{"formula": "C2H4ONF", "sg": "P-1", "xc": "r²SCAN+rVV10", "electron occupation of the 2p subshell per nitrogen atom": 4.1, "centroid of the occupied N 2p PDOS (E_VBM = 0) [eV]": -4.84, "electron occupation of the 2p subshell per fluorine atom": 5.2, "centroid of the occupied F 2p PDOS (E_VBM = 0) [eV]": -4.41}
{"formula": "K2ZnZr2F12·6H2O", "sg": "No. 14", "xc": "r²SCAN", "electron occupation of the 2p subshell per oxygen atom": 5.1, "centroid of the occupied O 2p PDOS (E_VBM = 0) [eV]": -3.46, "electron occupation of the 1s subshell per hydrogen atom": 0.3, "centroid of the occupied H 1s PDOS (E_VBM = 0) [eV]": -6.51, "electron occupation of the 2p subshell per fluorine atom": 5.6, "centroid of the occupied F 2p PDOS (E_VBM = 0) [eV]": -2.58}
{"formula": "C14H18N4O12Zn", "sg": "No. 2", "xc": "r²SCAN+rVV10", "electron occupation of the 2p subshell per carbon atom": 2.4, "centroid of the occupied C 2p PDOS (E_VBM = 0) [eV]": -5.34, "electron occupation of the 2p subshell per oxygen atom": 4.7, "centroid of the occupied O 2p PDOS (E_VBM = 0) [eV]": -3.51}
{"formula": "Ca2IrPdAl4", "sg": "No. 38", "xc": "r²SCAN", "electron occupation of the 5d subshell per iridium atom": 8.4, "iridium 5d band centre (filled states only, Fermi level at zero) [eV]": -2.89, "electron occupation of the 4d subshell per palladium atom": 9.4, "palladium 4d band centre (filled states only, Fermi level at zero) [eV]": -3.94, "electron occupation of the 3p subshell per aluminum atom": 2.4, "aluminum 3p band centre (filled states only, Fermi level at zero) [eV]": -2.83}
{"formula": "Ba2YNpO6", "sg": "No. 12", "xc": "r²SCAN+U", "electron occupation of the 5p subshell per barium atom": 5.9, "centroid of the occupied Ba 5p PDOS (E_VBM = 0) [eV]": -12.11, "electron occupation of the 4d subshell per yttrium atom": 1.2, "centroid of the occupied Y 4d PDOS (E_VBM = 0) [eV]": -3.49, "electron occupation of the 6d subshell per neptunium atom": 1.6, "centroid of the occupied Np 6d PDOS (E_VBM = 0) [eV]": -3.89}
{"formula": "LaCo2Sb2", "sg": "No. 129", "xc": "r²SCAN", "electron occupation of the 5s subshell per antimony atom": 1.5, "antimony 5s band centre (filled states only, Fermi level at zero) [eV]": -10.00, "electron occupation of the 5p subshell per antimony atom": 3.5, "antimony 5p band centre (filled states only, Fermi level at zero) [eV]": -3.66}
{"formula": "ZrCuSi", "sg": "Pnma", "xc": "r²SCAN", "electron occupation of the 4d subshell per zirconium atom": 3.2, "zirconium 4d band centre (filled states only, Fermi level at zero) [eV]": -2.33, "electron occupation of the 3d subshell per copper atom": 9.6, "copper 3d band centre (filled states only, Fermi level at zero) [eV]": -3.89, "electron occupation of the 3p subshell per silicon atom": 3.3, "silicon 3p band centre (filled states only, Fermi level at zero) [eV]": -3.38}
{"formula": "Ca3Y3ScSe8", "sg": "R-3m", "xc": "r²SCAN+rVV10", "electron occupation of the 4d subshell per yttrium atom": 2.0, "electron occupation of the 3d subshell per scandium atom": 1.7, "electron occupation of the 4p subshell per selenium atom": 4.9, "selenium 4p band centre (filled states only, Fermi level at zero) [eV]": -4.38}
{"formula": "La2Ru2I", "sg": "P63/mmc", "xc": "r²SCAN+rVV10", "electron occupation of the 5d subshell per lanthanum atom": 2.0, "lanthanum 5d band centre (filled states only, Fermi level at zero) [eV]": -2.34, "electron occupation of the 4f subshell per lanthanum atom": 0.2, "lanthanum 4f band centre (filled states only, Fermi level at zero) [eV]": -1.91, "electron occupation of the 4d subshell per ruthenium atom": 7.2, "ruthenium 4d band centre (filled states only, Fermi level at zero) [eV]": -2.42}
{"formula": "La3AcH8", "sg": "No. 221", "xc": "r²SCAN", "electron occupation of the 5d subshell per lanthanum atom": 2.0, "lanthanum 5d band centre (filled states only, Fermi level at zero) [eV]": -2.78, "electron occupation of the 4f subshell per lanthanum atom": 0.1, "lanthanum 4f band centre (filled states only, Fermi level at zero) [eV]": -2.87, "electron occupation of the 6d subshell per actinium atom": 2.0, "actinium 6d band centre (filled states only, Fermi level at zero) [eV]": -2.79}
{"formula": "KTl2LaCl6", "sg": "P21/c", "xc": "r²SCAN+rVV10", "electron occupation of the 3p subshell per potassium atom": 6.0, "centroid of the occupied K 3p PDOS (E_VBM = 0) [eV]": -11.58, "electron occupation of the 6s subshell per thallium atom": 1.9, "centroid of the occupied Tl 6s PDOS (E_VBM = 0) [eV]": -2.80, "electron occupation of the 6p subshell per thallium atom": 0.7, "electron occupation of the 5d subshell per lanthanum atom": 1.5}
{"formula": "WFeGe", "sg": "No. 216", "xc": "r²SCAN", "electron occupation of the 4p subshell per germanium atom": 3.1, "centroid of the occupied Ge 4p PDOS (E_VBM = 0) [eV]": -3.58}
{"formula": "Ba3Ir4Sn4", "sg": "No. 217", "xc": "r²SCAN", "electron occupation of the 5p subshell per tin atom": 3.1, "tin 5p band centre (filled states only, Fermi level at zero) [eV]": -2.69}
{"formula": "Li2Sn3(P2O7)2", "sg": "No. 2", "xc": "r²SCAN", "electron occupation of the 2p subshell per oxygen atom": 5.0, "centroid of the occupied O 2p PDOS (E_VBM = 0) [eV]": -4.04}
{"formula": "Ba2InGa4Ge3", "sg": "P-4m2", "xc": "r²SCAN", "electron occupation of the 4p subshell per germanium atom": 2.9, "germanium 4p band centre (filled states only, Fermi level at zero) [eV]": -3.37}
{"formula": "V3PtN", "sg": "No. 12", "xc": "r²SCAN", "electron occupation of the 3d subshell per vanadium atom": 3.8, "vanadium 3d band centre (filled states only, Fermi level at zero) [eV]": -2.23, "electron occupation of the 5d subshell per platinum atom": 8.8, "platinum 5d band centre (filled states only, Fermi level at zero) [eV]": -4.14, "electron occupation of the 2p subshell per nitrogen atom": 4.1, "nitrogen 2p band centre (filled states only, Fermi level at zero) [eV]": -6.52}
{"formula": "Cs2UO4", "sg": "I4/mmm", "xc": "r²SCAN", "electron occupation of the 2p subshell per oxygen atom": 4.7, "centroid of the occupied O 2p PDOS (E_VBM = 0) [eV]": -2.12}
{"formula": "LaNiSn3", "sg": "No. 107", "xc": "r²SCAN", "electron occupation of the 5s subshell per tin atom": 1.5, "tin 5s band centre (filled states only, Fermi level at zero) [eV]": -7.61, "electron occupation of the 5p subshell per tin atom": 2.6, "tin 5p band centre (filled states only, Fermi level at zero) [eV]": -3.31}
{"formula": "Fe7RhN2", "sg": "No. 225", "xc": "r²SCAN", "electron occupation of the 3d subshell per iron atom": 6.6, "iron 3d band centre (filled states only, Fermi level at zero) [eV]": -2.97, "electron occupation of the 4d subshell per rhodium atom": 8.5, "rhodium 4d band centre (filled states only, Fermi level at zero) [eV]": -2.48, "electron occupation of the 2p subshell per nitrogen atom": 4.4, "nitrogen 2p band centre (filled states only, Fermi level at zero) [eV]": -6.71}
{"formula": "PbAcCu2F8", "sg": "No. 82", "xc": "r²SCAN+U", "electron occupation of the 6s subshell per lead atom": 1.9, "lead 6s band centre (filled states only, Fermi level at zero) [eV]": -6.51, "electron occupation of the 6p subshell per lead atom": 0.6, "lead 6p band centre (filled states only, Fermi level at zero) [eV]": -5.92, "electron occupation of the 3d subshell per copper atom": 9.5, "copper 3d band centre (filled states only, Fermi level at zero) [eV]": -2.84}
{"formula": "BaAgBr3", "sg": "No. 12", "xc": "r²SCAN+rVV10", "electron occupation of the 4d subshell per silver atom": 9.9, "centroid of the occupied Ag 4d PDOS (E_VBM = 0) [eV]": -2.03, "electron occupation of the 5p subshell per barium atom": 6.0, "centroid of the occupied Ba 5p PDOS (E_VBM = 0) [eV]": -11.94, "electron occupation of the 4p subshell per bromine atom": 5.7, "centroid of the occupied Br 4p PDOS (E_VBM = 0) [eV]": -2.03}
{"formula": "FeIn2TeO8", "sg": "Cmmm", "xc": "r²SCAN+U", "electron occupation of the 5s subshell per tellurium atom": 0.7, "tellurium 5s band centre (filled states only, Fermi level at zero) [eV]": -9.54, "electron occupation of the 5p subshell per tellurium atom": 1.2, "tellurium 5p band centre (filled states only, Fermi level at zero) [eV]": -5.42, "electron occupation of the 2p subshell per oxygen atom": 4.9, "oxygen 2p band centre (filled states only, Fermi level at zero) [eV]": -2.42}
{"formula": "NaSrLaH6", "sg": "No. 143", "xc": "r²SCAN", "electron occupation of the 5d subshell per lanthanum atom": 2.0, "centroid of the occupied La 5d PDOS (E_VBM = 0) [eV]": -1.11, "electron occupation of the 4f subshell per lanthanum atom": 0.1, "centroid of the occupied La 4f PDOS (E_VBM = 0) [eV]": -0.74, "electron occupation of the 1s subshell per hydrogen atom": 1.4, "centroid of the occupied H 1s PDOS (E_VBM = 0) [eV]": -1.05}
{"formula": "La2Ni2Ga", "sg": "No. 127", "xc": "r²SCAN", "electron occupation of the 4s subshell per gallium atom": 1.3, "gallium 4s band centre (filled states only, Fermi level at zero) [eV]": -6.08, "electron occupation of the 4p subshell per gallium atom": 2.1, "gallium 4p band centre (filled states only, Fermi level at zero) [eV]": -1.86}
{"formula": "BaSr10Ca6", "sg": "No. 162", "xc": "r²SCAN", "electron occupation of the 5p subshell per barium atom": 6.0, "barium 5p band centre (filled states only, Fermi level at zero) [eV]": -14.67}
{"formula": "Ba2EuCl7", "sg": "No. 14", "xc": "r²SCAN+rVV10", "electron occupation of the 5p subshell per barium atom": 6.0, "centroid of the occupied Ba 5p PDOS (E_VBM = 0) [eV]": -10.63, "electron occupation of the 5d subshell per europium atom": 1.7, "electron occupation of the 4f subshell per europium atom": 6.3, "centroid of the occupied Eu 4f PDOS (E_VBM = 0) [eV]": -1.14, "electron occupation of the 3p subshell per chlorine atom": 5.6}
{"formula": "Sc4GeTe4", "sg": "No. 12", "xc": "r²SCAN+rVV10", "electron occupation of the 5s subshell per tellurium atom": 1.8, "tellurium 5s band centre (filled states only, Fermi level at zero) [eV]": -11.33, "electron occupation of the 5p subshell per tellurium atom": 4.6, "tellurium 5p band centre (filled states only, Fermi level at zero) [eV]": -2.91}
{"formula": "Ba2Te3O10", "sg": "No. 12", "xc": "r²SCAN", "electron occupation of the 2p subshell per oxygen atom": 5.0, "centroid of the occupied O 2p PDOS (E_VBM = 0) [eV]": -3.65}
{"formula": "Sr2PaP3", "sg": "C2/m", "xc": "r²SCAN+rVV10", "electron occupation of the 6d subshell per protactinium atom": 3.0, "electron occupation of the 5f subshell per protactinium atom": 1.6, "centroid of the occupied Pa 5f PDOS (E_VBM = 0) [eV]": -0.50, "electron occupation of the 3p subshell per phosphorus atom": 4.2, "centroid of the occupied P 3p PDOS (E_VBM = 0) [eV]": -1.09}
{"formula": "Y2HfS5", "sg": "No. 62", "xc": "r²SCAN", "electron occupation of the 4d subshell per yttrium atom": 1.8, "electron occupation of the 5d subshell per hafnium atom": 2.6, "electron occupation of the 3p subshell per sulfur atom": 4.7, "centroid of the occupied S 3p PDOS (E_VBM = 0) [eV]": -2.56}
{"formula": "Cu3AgAu4", "sg": "No. 51", "xc": "r²SCAN", "electron occupation of the 3d subshell per copper atom": 9.8, "copper 3d band centre (filled states only, Fermi level at zero) [eV]": -2.42, "electron occupation of the 4d subshell per silver atom": 9.8, "silver 4d band centre (filled states only, Fermi level at zero) [eV]": -4.90, "electron occupation of the 5d subshell per gold atom": 9.8, "gold 5d band centre (filled states only, Fermi level at zero) [eV]": -4.68}
{"formula": "Ba2SrBi2", "sg": "No. 72", "xc": "r²SCAN+rVV10", "electron occupation of the 5p subshell per barium atom": 6.0, "centroid of the occupied Ba 5p PDOS (E_VBM = 0) [eV]": -13.95, "electron occupation of the 6s subshell per bismuth atom": 1.8, "centroid of the occupied Bi 6s PDOS (E_VBM = 0) [eV]": -9.74, "electron occupation of the 6p subshell per bismuth atom": 4.9, "centroid of the occupied Bi 6p PDOS (E_VBM = 0) [eV]": -1.19}